Simulation summary

amorphous Al70Si30 oxynitride with 50% N
functional: r2SCAN+rVV10
remark: a learned potential made the glass
clamped-ion relative permittivity: 3.45
static dielectric constant (electronic + ionic): 8.78

amorphous Zr53Al47 oxide
functional: r2SCAN+rVV10
remark: a learned potential made the glass
clamped-ion relative permittivity: 3.96
static dielectric constant (electronic + ionic): 18.3

glassy Ga2O3–In2O3–ZnO–SiO2 (49.2 mol% Ga2O3, 12.1 mol% In2O3, 21 mol% ZnO, 17.7 mol% SiO2)
functional: r2SCAN+rVV10
remark: a learned potential made the glass
clamped-ion relative permittivity: 3.53
static dielectric constant (electronic + ionic): 11.1

glassy Nb2O5–Ta2O5–TiO2 (33.9 mol% Nb2O5, 23.6 mol% Ta2O5, 42.5 mol% TiO2)
functional: r2SCAN+rVV10
remark: a learned potential made the glass
clamped-ion relative permittivity: 4.62
static dielectric constant (electronic + ionic): 25.1

amorphous Si53Ba31B16 oxynitride with 38% N
functional: r2SCAN+rVV10
remark: a learned potential made the glass
clamped-ion relative permittivity: 3.10
static dielectric constant (electronic + ionic): 9.81